First-principles data

According to r2SCAN+rVV10, PdSiTe3 in C2/m has an energy above hull of 75 meV/atom, a cohesive energy of 3.53 eV/atom, a density of 5.77 g/cm³ and a formation energy with spin-orbit coupling of -0.169 eV/atom.
At the r2SCAN + spin-orbit coupling level, hole carriers in Ag2PbGeS4 in No. 40 (remark: The undoped crystal's own electrons and holes change the coefficient by 10 μV/K or more up to 10¹⁸ per cm³ at 900 K, and the second set's often at heavier doping and lower temperature too. Those values hang on the gap, and on giving electrons and holes the same relaxation time. r2SCAN usually makes a gap too narrow) shows a highest power factor over relaxation time (300 K) of 8.2 ×10¹⁰ W/(m K² s), a highest power factor over relaxation time (600 K) of 17 ×10¹⁰ W/(m K² s) and a highest power factor over relaxation time (900 K) of 26 ×10¹⁰ W/(m K² s).
According to r2SCANh, CuAgB2S4 in I-4 has a calculated smallest direct gap of 2.919 eV.
According to r2SCAN+rVV10 with HSE06 band edges, cubic CdTe(110) on rhombohedral CaPtF6(01-12) has a valence offset (film less substrate) of 3.73 eV and a conduction offset (film less substrate) of 0.372 eV.
At the r²SCAN level, the (100) surface of CaAu2GaAl in P4/nmm (4.3 Å film) (remark: doubtful) shows a density of states within about 0.2 eV of the Fermi level of 0.441 states/eV per atom.
According to LDA, RbClO3 in No. 160 (remark: the highest polar mode's) has a TO phonon at Γ of 936 cm⁻¹.
At the r²SCAN level, ScFeNiGe2 in No. 119 shows a net moment of 0.00 μB per atom.
At the HSE06 level, the hydrogen–gallium complex (H_i–Ga_Zn) in zincite (ZnO) (remark: at or just beyond a band edge in HSE06) shows a transition level above valence band (+2/0) of 2.63 eV and a transition level below conduction band (+2/0) of -0.10 eV.